Simulation summary

self-consistent phonons (a learned potential corrected by r2SCAN+rVV10, on DFT's structure as the potential relaxed it when warm) gives KAg2NbSe4 (Ama2) (temperature: 300) a lowest static mode wavenumber in the superlattice at 300 K from SCPH using an r2SCAN-corrected machine-learned force field of -14 cm^-1, a SCPH static frequency of the lowest cell-doubling phonon at 300 K with an r2SCAN-corrected MLIP of -14 cm^-1, a static frequency of the lowest-lying zone-centre optic mode at 300 K by SCPH with an interatomic potential corrected to the r2SCAN level of 21 cm^-1, a SCPH anharmonicity parameter σ at T = 300 K with quantum nuclear motion, using an interatomic potential corrected to the r2SCAN level of 0.32 and a degree of anharmonicity σ at 300 K from SCPH with a machine-learned potential corrected to r2SCAN, neglecting zero-point vibrations of 0.33.